Simulation summary

compound	space group	functional	result
BaB2C5H2	C2/m, No. 12	r²SCAN	cell volume (40 atoms) 557.2 Å³; volume per atom 13.93 Å³
CaLu4ON4	P4/nmm, No. 129	r²SCAN	cell volume (20 atoms) 267.6 Å³; volume per atom 13.38 Å³
In2GaAs3	P3m1, No. 156	MACE-MPA-0 (machine-learned potential)	conventional cell volume (Z = 1) 167.0 Å³
CdHgZn2TeSe3	Cm	Stillinger-Weber (force field)	unit cell volume 427.0 Å³; number of formula units Z 2
Ta4AuC2Sb	P-6m2, No. 187	PET-MAD-S 1.6 (machine-learned potential)	volume of the unit cell (Z = 1) 121.2 Å³; volume per atom 15.16 Å³
MnTe	Fm-3m	SevenNet-0 (machine-learned potential)	conventional cell volume (Z = 4) 191.2 Å³
ScGaAl2P4	P1, No. 1	LDA	unit cell volume 168.9 Å³; number of atoms in the cell 8
NaOH	Pbcm, No. 57	SevenNet-0 (machine-learned potential)	conventional cell volume (12 atoms) 120.9 Å³
Hg5S3SeTe	Imm2, No. 44	LDA	unit cell volume 542.6 Å³; number of formula units Z 2
CaCu5-type YCu5	-	PET-OMAD-S (machine-learned potential)	volume of the conventional unit cell (Z = 1) 85.71 Å³
Mg2Y2Pt3	R-3m, No. 166	r²SCAN	unit-cell volume (hexagonal axes) 434.1 Å³; number of formula units Z 3; volume per atom 20.67 Å³
Rb2Cu2TiS4	P42/mcm	r²SCAN	unit cell volume (18 atoms) 415.8 Å³